Ti2FeCo3 in P-3m1
functional: r2SCAN
electrons per atom (filled shells, Ti 3d): 3.0
band centre from the Fermi level (filled shells, Ti 3d): -2.40 eV
electrons per atom (filled shells, Fe 3d): 6.5
band centre from the Fermi level (filled shells, Fe 3d): -3.70 eV
electrons per atom (filled shells, Co 3d): 7.8
band centre from the Fermi level (filled shells, Co 3d): -2.69 eV

Ti4Co5Ga in P4/mmm, No. 123
functional: r2SCAN
electrons per atom (filled shells, Ti 3d): 2.9
band centre from the Fermi level (filled shells, Ti 3d): -2.41 eV
electrons per atom (filled shells, Co 3d): 7.8
band centre from the Fermi level (filled shells, Co 3d): -2.48 eV
electrons per atom (filled shells, Ga 4s): 1.2
band centre from the Fermi level (filled shells, Ga 4s): -7.40 eV

Y6Cu2N in P21/c, No. 14
functional: r2SCAN
electrons per atom (filled shells, Y 4d): 2.0
band centre from the Fermi level (filled shells, Y 4d): -1.42 eV
electrons per atom (filled shells, Cu 3d): 9.6
band centre from the Fermi level (filled shells, Cu 3d): -3.17 eV
electrons per atom (filled shells, N 2p): 4.2
band centre from the Fermi level (filled shells, N 2p): -3.72 eV

Ra2YOsO6 in Fm-3m, No. 225
functional: r2SCAN
electrons per atom (filled shells, Y 4d): 1.4
band centre from the valence band top (filled shells, Y 4d): -4.05 eV
electrons per atom (filled shells, Os 5d): 5.3
band centre from the valence band top (filled shells, Os 5d): -4.40 eV
electrons per atom (filled shells, O 2p): 5.1
band centre from the valence band top (filled shells, O 2p): -3.39 eV

Rb5PaO5 in C2/c, No. 15
functional: r2SCAN
electrons per atom (filled shells, O 2p): 5.0
band centre from the valence band top (filled shells, O 2p): -1.35 eV

SrRh4Si3 in P4/mmm, No. 123
functional: r2SCAN
electrons per atom (filled shells, Rh 4d): 8.4
band centre from the Fermi level (filled shells, Rh 4d): -2.86 eV
electrons per atom (filled shells, Si 3p): 2.8
band centre from the Fermi level (filled shells, Si 3p): -3.69 eV

TiFe in Pm-3m
functional: r2SCAN
electrons per atom (filled shells, Ti 3d): 2.9
band centre from the Fermi level (filled shells, Ti 3d): -2.47 eV
electrons per atom (filled shells, Fe 3d): 7.0
band centre from the Fermi level (filled shells, Fe 3d): -2.09 eV

Ra2CoReO6 in Fm-3m, No. 225
functional: r²SCAN+U
electrons per atom (filled shells, Co 3d): 7.2
band centre from the valence band top (filled shells, Co 3d): -4.57 eV
electrons per atom (filled shells, Re 5d): 4.1
band centre from the valence band top (filled shells, Re 5d): -6.17 eV
electrons per atom (filled shells, O 2p): 5.1
band centre from the valence band top (filled shells, O 2p): -4.44 eV

TlBiSeS in R3m
functional: r²SCAN+rVV10
electrons per atom (filled shells, Se 4p): 4.5
band centre from the valence band top (filled shells, Se 4p): -2.55 eV
electrons per atom (filled shells, S 3p): 4.7
band centre from the valence band top (filled shells, S 3p): -2.76 eV

Y2Rh2Cu in C2/c, No. 15
functional: r2SCAN
electrons per atom (filled shells, Y 4d): 2.0
band centre from the Fermi level (filled shells, Y 4d): -2.40 eV
electrons per atom (filled shells, Rh 4d): 8.5
band centre from the Fermi level (filled shells, Rh 4d): -2.32 eV
electrons per atom (filled shells, Cu 3d): 9.7
band centre from the Fermi level (filled shells, Cu 3d): -2.86 eV

K2CeSb2S6 in C2/m
functional: r²SCAN+rVV10
electrons per atom (filled shells, K 3p): 6.0
band centre from the valence band top (filled shells, K 3p): -13.65 eV
electrons per atom (filled shells, Ce 5d): 2.1
electrons per atom (filled shells, Ce 4f): 1.0
band centre from the valence band top (filled shells, Ce 4f): -1.24 eV
electrons per atom (filled shells, Sb 5s): 1.9

BaCoCm2O5 in Immm, No. 71
functional: r²SCAN+U
electrons per atom (filled shells, Cm 5f): 7.1
band centre from the valence band top (filled shells, Cm 5f): -1.22 eV
electrons per atom (filled shells, O 2p): 5.0
band centre from the valence band top (filled shells, O 2p): -2.87 eV